Calculated properties

triclinic MgIn2VO6 (P1) by r2SCAN+U -> elastic stiffness constant C44 74.1 GPa, elastic stiffness constant C55 65.4 GPa, elastic stiffness constant C66 87.1 GPa, elastic stiffness constant C14 -6.0 GPa, elastic stiffness constant C15 8.6 GPa, elastic stiffness constant C16 5.6 GPa
monoclinic Sr8Ge3N4 (Cc) by r2SCAN+rVV10 -> avg. Bader charge (Sr) 1.34 e, avg. Bader charge (Ge) -1.07 e, avg. Bader charge (N) -1.87 e
monoclinic ScTeBr (C2/m) by r2SCAN+D3(BJ) -> density ρ 3.998 g cm⁻³, avg. NN distance rNN 2.675 angstrom, lattice constant a 14.13 angstrom, cell length b 4.466 angstrom, lattice parameter c 7.664 angstrom, cell angle beta (conventional cell) 119.9 °
ZrTiPt6 (P63/mmc) by DFT (r2SCAN) -> average QTAIM atomic volume of Zr 11.2 Å^3, average QTAIM atomic volume of Ti 9.2 Å^3, average QTAIM atomic volume of Pt 17.5 Å^3